Ca3RhC4 (C2/m); r²SCAN; redness a* less yellowness b*: -0.5